DFT results

Mn$_{4}$LuSi$_{2}$ [Cmmm, orthorhombic]
functional: DFT (r2SCAN)
total magnetic moment per atom: 0.0 μ_B/atom

GaLiS$_{2}$ [I-42d, tetragonal]
functional: DFT (PBEsol)
directionally averaged long-wavelength refractive index: 2.240
double refraction (n$_{e}$ − n$_{o}$): 0.070